compound & symmetry & theory & piezoelectric charge coefficient d_33 along the direction of its maximum [pC/N] & highest longitudinal piezoelectric stress constant [C m⁻²] & highest e31,f of a substrate-clamped film [C m⁻²] & hydrostatic piezoelectric coefficient d_h [pC/N] & minimum principal converse piezoelectric coefficient d with the field along the polar axis [pC/N] & largest shear piezoelectric strain constant [pC/N] \\
\hline
lithium nickel orthosilicate (Li2NiSiO4) & Pmn21, #31 & r2SCAN+U & 10.7 & 1.13 & 1.08 & 2.9 & -3.91 & 12.4 \\